First-principles data

| Formula | Symmetry | Functional | Logarithmic average phonon frequency ω_log with spin-orbit coupling [meV] | λL (clean limit, with SOC) [nm] | Clean-limit coherence length with SOC [nm] | Superconducting gap variation over the Fermi surface with SOC [%] | Electron–phonon coupling constant times mean square phonon energy, including spin–orbit coupling [meV²] |
|---|---|---|---|---|---|---|---|
| Ir₃Cu | Pm3̄m | DFT-PBEsol | 12.4 | 54 | 16 | 43 | 218 |